1. C12H11ClO (Cc, #9): r²SCAN+rVV10 C44 6.3 GPa, C55 10.1 GPa, C66 6.5 GPa, C15 7.8 GPa, C25 1.8 GPa, C35 -2.3 GPa